Formula	Space group	Theory	Remark	Reaction energy for loss of solid sulfur [eV per S atom]
thallium tin sulfide (Tl2Sn2S5)	No. 15	r2SCAN+rVV10	the crystal is unstable	0.34